Computed values

crystal & symmetry & case & method & κ$_{ph}$ [W/mK] & lattice contribution to thermal conductivity in the isotopically pure limit [W/mK] & polycrystalline lattice thermal conductivity (100 nm grain size) [W/mK] & thermal diffusivity of the lattice [mm²/s] & isochoric heat capacity Cv [MJ/(m³ K)] & heat-capacity-weighted anharmonic linewidth-to-frequency ratio in percent \\
\hline
TmSeO$_3$F & P2$_1$/c, #14 & 300 K & DFT-r2SCAN & 2.8 & 2.8 & 2.1 & 1.1 & 2.51 & 2.3 \\